[r²SCAN] Sr3Sn4Sb in I4/mcm: Im ε_inter at ħω = 3 eV = 12, Im ε_inter at ħω = 5 eV = 6.3
[r²SCAN] Ag2Au3In in Pmmn: Im ε_inter at ħω = 0.5 eV = 120, Im ε_inter at ħω = 0.75 eV = 70, Im ε_inter at ħω = 1 eV = 37, Im ε_inter at ħω = 1.25 eV = 23, Im ε_inter at ħω = 1.5 eV = 13, Im ε_inter at ħω = 2 eV = 6.1
[r²SCAN] Pt4ZnSi3 in Pm: Im ε_inter at ħω = 3 eV = 19, Im ε_inter at ħω = 5 eV = 10
[r²SCAN+rVV10] Y2InSe in R-3m: Im ε_inter at ħω = 3 eV = 7.5, Im ε_inter at ħω = 5 eV = 7.5
[r²SCAN] YGeSe in P4/nmm: Im ε_inter at ħω = 0.5 eV = 7.5, Im ε_inter at ħω = 0.75 eV = 9.5, Im ε_inter at ħω = 1 eV = 7.2, Im ε_inter at ħω = 1.25 eV = 16, Im ε_inter at ħω = 1.5 eV = 11, Im ε_inter at ħω = 2 eV = 4.6
[r²SCAN] Nb7P4 in C2/m: Im ε_inter at ħω = 3 eV = 17, Im ε_inter at ħω = 5 eV = 11
[r²SCAN] Ta3Nb5 in P4/mmm: Im ε_inter at ħω = 3 eV = 20, Im ε_inter at ħω = 5 eV = 24
[r²SCAN+rVV10] Nb2MoSe6 in C2/m: Im ε_inter at ħω = 0.5 eV = 27, Im ε_inter at ħω = 0.75 eV = 13, Im ε_inter at ħω = 1 eV = 8.1, Im ε_inter at ħω = 1.25 eV = 6.1, Im ε_inter at ħω = 1.5 eV = 6.3, Im ε_inter at ħω = 2 eV = 12
[r²SCAN] Sr3In8Sn3 in Immm: Im ε_inter at ħω = 0.5 eV = 101, Im ε_inter at ħω = 0.75 eV = 80, Im ε_inter at ħω = 1 eV = 48, Im ε_inter at ħω = 1.25 eV = 37, Im ε_inter at ħω = 1.5 eV = 36, Im ε_inter at ħω = 2 eV = 27
[r²SCAN] Mg6Pd2Ag in P-3m1: Im ε_inter at ħω = 3 eV = 6.8, Im ε_inter at ħω = 5 eV = 2.8
[r²SCAN+rVV10] ZnInSb2 in I-42d: Im ε_inter at ħω = 3 eV = 6.5, Im ε_inter at ħω = 5 eV = 8.9
[r²SCAN] SrRu2Zn2B in P4/mmm: Im ε_inter at ħω = 0.5 eV = 45, Im ε_inter at ħω = 0.75 eV = 47, Im ε_inter at ħω = 1 eV = 30, Im ε_inter at ħω = 1.25 eV = 15, Im ε_inter at ħω = 1.5 eV = 9.1, Im ε_inter at ħω = 2 eV = 8.0
[r²SCAN] PdCu3Al2 in C2/m: Im ε_inter at ħω = 3 eV = 11, Im ε_inter at ħω = 5 eV = 6.6
[r²SCAN] BaIr2Zn2B in P4/mmm: Im ε_inter at ħω = 3 eV = 14, Im ε_inter at ħω = 5 eV = 6.7
[r²SCAN] WPd2Au in R-3m: Im ε_inter at ħω = 0.5 eV = 70, Im ε_inter at ħω = 0.75 eV = 50, Im ε_inter at ħω = 1 eV = 39, Im ε_inter at ħω = 1.25 eV = 32, Im ε_inter at ħω = 1.5 eV = 26, Im ε_inter at ħω = 2 eV = 20
[r²SCAN] La2MnAgC in P4/mmm: Im ε_inter at ħω = 3 eV = 9.3, Im ε_inter at ħω = 5 eV = 7.2
[r²SCAN] ScZr4Ni5Sn5 in R3m: Im ε_inter at ħω = 3 eV = 24, Im ε_inter at ħω = 5 eV = 12
[r²SCAN] PrMg3 in Fm-3m: Im ε_inter at ħω = 3 eV = 12, Im ε_inter at ħω = 5 eV = 4.7
[r²SCAN+rVV10] TiTaTe4 in P-3m1: Im ε_inter at ħω = 0.5 eV = 30, Im ε_inter at ħω = 0.75 eV = 22, Im ε_inter at ħω = 1 eV = 23, Im ε_inter at ħω = 1.25 eV = 14, Im ε_inter at ħω = 1.5 eV = 10, Im ε_inter at ħω = 2 eV = 6.7
[r²SCAN] Ca6Mg5Sn in Cmmm: Im ε_inter at ħω = 0.5 eV = 73, Im ε_inter at ħω = 0.75 eV = 27, Im ε_inter at ħω = 1 eV = 17, Im ε_inter at ħω = 1.25 eV = 16, Im ε_inter at ħω = 1.5 eV = 15, Im ε_inter at ħω = 2 eV = 12
[r²SCAN] Zr3Cu2Al7 in R-3m: Im ε_inter at ħω = 0.5 eV = 49, Im ε_inter at ħω = 0.75 eV = 41, Im ε_inter at ħω = 1 eV = 41, Im ε_inter at ħω = 1.25 eV = 40, Im ε_inter at ħω = 1.5 eV = 32, Im ε_inter at ħω = 2 eV = 26
[r²SCAN] Mg6Ag5In in Immm: Im ε_inter at ħω = 0.5 eV = 74, Im ε_inter at ħω = 0.75 eV = 36, Im ε_inter at ħω = 1 eV = 21, Im ε_inter at ħω = 1.25 eV = 23, Im ε_inter at ħω = 1.5 eV = 32, Im ε_inter at ħω = 2 eV = 22
[r²SCAN] MgPd8Al2 in Immm: Im ε_inter at ħω = 0.5 eV = 78, Im ε_inter at ħω = 0.75 eV = 65, Im ε_inter at ħω = 1 eV = 37, Im ε_inter at ħω = 1.25 eV = 27, Im ε_inter at ħω = 1.5 eV = 24, Im ε_inter at ħω = 2 eV = 18
[r²SCAN] HfRhGa2 in Cmcm: Im ε_inter at ħω = 3 eV = 14, Im ε_inter at ħω = 5 eV = 11
[r²SCAN] Ag2Ga10Sn in Fmmm: Im ε_inter at ħω = 0.5 eV = 226, Im ε_inter at ħω = 0.75 eV = 147, Im ε_inter at ħω = 1 eV = 112, Im ε_inter at ħω = 1.25 eV = 74, Im ε_inter at ħω = 1.5 eV = 45, Im ε_inter at ħω = 2 eV = 24
[r²SCAN] Pt2Si3 in P6_3/mmc: Im ε_inter at ħω = 0.5 eV = 16, Im ε_inter at ħω = 0.75 eV = 27, Im ε_inter at ħω = 1 eV = 25, Im ε_inter at ħω = 1.25 eV = 17, Im ε_inter at ħω = 1.5 eV = 13, Im ε_inter at ħω = 2 eV = 12
[r²SCAN+rVV10] AuAlSe2 in P2_1/m: Im ε_inter at ħω = 0.5 eV = 7.7, Im ε_inter at ħω = 0.75 eV = 27, Im ε_inter at ħω = 1 eV = 11, Im ε_inter at ħω = 1.25 eV = 5.9, Im ε_inter at ħω = 1.5 eV = 4.1, Im ε_inter at ħω = 2 eV = 2.9
[r²SCAN] Cr2MnRu in Pmmm: Im ε_inter at ħω = 3 eV = 22, Im ε_inter at ħω = 5 eV = 11
[r²SCAN] BaMnRuAs2 in I-4m2: Im ε_inter at ħω = 0.5 eV = 13, Im ε_inter at ħω = 0.75 eV = 15, Im ε_inter at ħω = 1 eV = 16, Im ε_inter at ħω = 1.25 eV = 16, Im ε_inter at ħω = 1.5 eV = 15, Im ε_inter at ħω = 2 eV = 12
[r²SCAN] Y2NiP in Amm2: Im ε_inter at ħω = 0.5 eV = 17, Im ε_inter at ħω = 0.75 eV = 20, Im ε_inter at ħω = 1 eV = 22, Im ε_inter at ħω = 1.25 eV = 16, Im ε_inter at ħω = 1.5 eV = 20, Im ε_inter at ħω = 2 eV = 16
[r²SCAN] ZrAg4Zn5 in P4/mmm: Im ε_inter at ħω = 3 eV = 12, Im ε_inter at ħω = 5 eV = 5.1
[r²SCAN] Ca2MgPd5Ga2 in P4/mbm: Im ε_inter at ħω = 0.5 eV = 70, Im ε_inter at ħω = 0.75 eV = 45, Im ε_inter at ħω = 1 eV = 40, Im ε_inter at ħω = 1.25 eV = 29, Im ε_inter at ħω = 1.5 eV = 20, Im ε_inter at ħω = 2 eV = 10